First-principles data

When ordered Pt3Al0.5In0.5 (P4/mmm) (P4/mmm order with 33% unlike pairs) is calculated with LAK (remark: doubtful: it includes the strain energy of another functional's geometry), the energy relative to the Fm-3m ordering is -27.91 meV per atom.